At the r2SCAN level, La2Ni2Ga in C2/c shows a lanthanum 5d density of states at the Fermi energy per eV per lanthanum atom of 0.71, a lanthanum 4f density of states at the Fermi energy per eV per lanthanum atom of 0.091, a nickel 3d density of states at the Fermi energy per eV per nickel atom of 0.46, a gallium 4s density of states at the Fermi energy per eV per gallium atom of 0.035 and a gallium 4p density of states at the Fermi energy per eV per gallium atom of 0.53.
According to r2SCAN, Li3Mn3RhS8 in R-3m has a manganese 3d density of states at the Fermi energy per eV per manganese atom of 0.53, a rhodium 4d density of states at the Fermi energy per eV per rhodium atom of 0.21 and a sulfur 3p density of states at the Fermi energy per eV per sulfur atom of 0.30.
At the r2SCAN level, GdNiAl4Ge2 in R-3m shows a gadolinium 5d density of states at the Fermi energy per eV per gadolinium atom of 0.16, a gadolinium 4f density of states at the Fermi energy per eV per gadolinium atom of 0.025, a nickel 3d density of states at the Fermi energy per eV per nickel atom of 0.14, an aluminum 3p density of states at the Fermi energy per eV per aluminum atom of 0.13, a germanium 4s density of states at the Fermi energy per eV per germanium atom of 0.005 and a germanium 4p density of states at the Fermi energy per eV per germanium atom of 0.16.
At the r2SCAN level, SrRuSi2 in P2_1/m shows a strontium 4d density of states at the Fermi energy per eV per strontium atom of 0.34, a ruthenium 4d density of states at the Fermi energy per eV per ruthenium atom of 0.59 and a silicon 3p density of states at the Fermi energy per eV per silicon atom of 0.22.
According to r2SCAN, Pd7ZnAs2 in I4/mmm has a palladium 4d density of states at the Fermi energy per eV per palladium atom of 0.25, a zinc 3d density of states at the Fermi energy per eV per zinc atom of 0.011, an arsenic 4s density of states at the Fermi energy per eV per arsenic atom of 0.054 and an arsenic 4p density of states at the Fermi energy per eV per arsenic atom of 0.48.
At the r2SCAN level, Sc3Hf3NbN8 in R-3m shows a scandium 3d density of states at the Fermi energy per eV per scandium atom of 0.25, a hafnium 5d density of states at the Fermi energy per eV per hafnium atom of 0.25, a niobium 4d density of states at the Fermi energy per eV per niobium atom of 0.28 and a nitrogen 2p density of states at the Fermi energy per eV per nitrogen atom of 0.060.
At the r2SCAN level, WFeAl in I4mm shows a tungsten 5d density of states at the Fermi energy per eV per tungsten atom of 0.59, an iron 3d density of states at the Fermi energy per eV per iron atom of 0.48 and an aluminum 3p density of states at the Fermi energy per eV per aluminum atom of 0.10.
At the r2SCAN level, NbMn2 in Fd-3m shows a niobium 4d density of states at the Fermi energy per eV per niobium atom of 1.30 and a manganese 3d density of states at the Fermi energy per eV per manganese atom of 0.85.